Calculated properties

Within r2SCAN+rVV10, AlGaMgSe4 (No. 82) (T/K = 300) is found to have a frequency below which heat is carried in 100 nm grains (50%) of 52 cm-1 and a frequency below which heat is carried in 100 nm grains (90%) of 105 cm-1.

BaCr(PO4)2 (C2/m) (at 300 K) was studied in r2SCAN+U, where its frequency below which heat is carried in 100 nm grains (50%) equals 114 cm-1 and its frequency below which heat is carried in 100 nm grains (90%) equals 387 cm-1.

As4Cd2Ge (No. 62) (T/K = 300) was studied in r2SCAN meta-GGA, where its frequency below which heat is carried in 100 nm grains (50%) equals 34 cm-1 and its frequency below which heat is carried in 100 nm grains (90%) equals 89 cm-1.

Se4TeZn5 (No. 119) (T/K = 300) was studied in r2SCAN meta-GGA, where its frequency below which heat is carried in 100 nm grains (50%) equals 61 cm-1 and its frequency below which heat is carried in 100 nm grains (90%) equals 118 cm-1.

Within r2SCAN meta-GGA, 21R-SiC (R3m) (at 600 K) is found to have a frequency below which heat is carried in 100 nm grains (50%) of 295 cm-1 and a frequency below which heat is carried in 100 nm grains (90%) of 479 cm-1.

CeScS3 (Pnma) (at 600 K) was studied in r2SCAN meta-GGA, where its frequency below which heat is carried in 100 nm grains (50%) equals 58 cm-1 and its frequency below which heat is carried in 100 nm grains (90%) equals 242 cm-1.

B2CrInO6 (No. 148) (T/K = 600) was studied in r2SCAN+U, where its frequency below which heat is carried in 100 nm grains (50%) equals 112 cm-1 and its frequency below which heat is carried in 100 nm grains (90%) equals 293 cm-1.

Ba3LaO6Rh (No. 167) (T/K = 300) was studied in r2SCAN meta-GGA, where its frequency below which heat is carried in 100 nm grains (50%) equals 69 cm-1 and its frequency below which heat is carried in 100 nm grains (90%) equals 203 cm-1.

AlGa2O6V (No. 15) (T/K = 300) was studied in r2SCAN+U, where its frequency below which heat is carried in 100 nm grains (50%) equals 108 cm-1 and its frequency below which heat is carried in 100 nm grains (90%) equals 279 cm-1.

Within r2SCAN meta-GGA, copper germanium selenide (No. 9) (T/K = 300) is found to have a frequency below which heat is carried in 100 nm grains (50%) of 41 cm-1 and a frequency below which heat is carried in 100 nm grains (90%) of 97 cm-1.

AsRhS (No. 29) (T/K = 600) was studied in r2SCAN meta-GGA, where its frequency below which heat is carried in 100 nm grains (50%) equals 99 cm-1 and its frequency below which heat is carried in 100 nm grains (90%) equals 176 cm-1.

Within r2SCAN meta-GGA, IrMgO6Sr3 (No. 167) (T/K = 600) is found to have a frequency below which heat is carried in 100 nm grains (50%) of 76 cm-1 and a frequency below which heat is carried in 100 nm grains (90%) of 306 cm-1.

Within r2SCAN meta-GGA, InLa3O6 (No. 36) (T/K = 600) is found to have a frequency below which heat is carried in 100 nm grains (50%) of 50 cm-1 and a frequency below which heat is carried in 100 nm grains (90%) of 166 cm-1.

Within r2SCAN meta-GGA, AlP3Si (No. 62) (T/K = 300) is found to have a frequency below which heat is carried in 100 nm grains (50%) of 125 cm-1 and a frequency below which heat is carried in 100 nm grains (90%) of 244 cm-1.

Within r2SCAN meta-GGA, CaP2SrZn (No. 36) (T/K = 600) is found to have a frequency below which heat is carried in 100 nm grains (50%) of 62 cm-1 and a frequency below which heat is carried in 100 nm grains (90%) of 148 cm-1.

Within r2SCAN+rVV10, gold(I) fluoride (No. 11) (T/K = 300) is found to have a frequency below which heat is carried in 100 nm grains (50%) of 67 cm-1 and a frequency below which heat is carried in 100 nm grains (90%) of 179 cm-1.

Within r2SCAN meta-GGA, HZO (No. 88) (T/K = 300) is found to have a frequency below which heat is carried in 100 nm grains (50%) of 205 cm-1 and a frequency below which heat is carried in 100 nm grains (90%) of 514 cm-1.

CuS3ScSr (No. 63) (T/K = 300) was studied in r2SCAN meta-GGA, where its frequency below which heat is carried in 100 nm grains (50%) equals 84 cm-1 and its frequency below which heat is carried in 100 nm grains (90%) equals 197 cm-1.

NS3Y3 (No. 62) (T/K = 300) was studied in r2SCAN meta-GGA, where its frequency below which heat is carried in 100 nm grains (50%) equals 75 cm-1 and its frequency below which heat is carried in 100 nm grains (90%) equals 218 cm-1.

Within r2SCAN+rVV10, Ba3AlP3 (Cmce) (at 300 K) is found to have a frequency below which heat is carried in 100 nm grains (50%) of 36 cm-1 and a frequency below which heat is carried in 100 nm grains (90%) of 90 cm-1.

Within r2SCAN meta-GGA, O6Pt3Zn (No. 65) (T/K = 300) is found to have a frequency below which heat is carried in 100 nm grains (50%) of 110 cm-1 and a frequency below which heat is carried in 100 nm grains (90%) of 357 cm-1.

barium pyrophosphate (No. 62) (T/K = 300) was studied in r2SCAN meta-GGA, where its frequency below which heat is carried in 100 nm grains (50%) equals 49 cm-1 and its frequency below which heat is carried in 100 nm grains (90%) equals 157 cm-1.

BaMn3(P2O7)2 (P21/c) (at 600 K) was studied in r2SCAN+U, where its frequency below which heat is carried in 100 nm grains (50%) equals 53 cm-1 and its frequency below which heat is carried in 100 nm grains (90%) equals 226 cm-1.

Within r2SCAN meta-GGA, GeLiNdO4 (No. 60) (T/K = 300) is found to have a frequency below which heat is carried in 100 nm grains (50%) of 73 cm-1 and a frequency below which heat is carried in 100 nm grains (90%) of 209 cm-1.